With r²SCAN, we obtain for La2Au3Al5 (space group Ibam) an energy above the convex hull of 0.0 meV/atom, a cohesive energy of the solid of 4.39 eV per atom, a DOS at E$_{F}$ of 0.44 per eV per atom, a Sommerfeld parameter γ from the bare DOS at E$_{F}$ of 10.4 mJ/(mol K²), a volumetric mass density of 8.03 g/cm³ and a DFT+SOC formation energy of -0.809 eV per atom.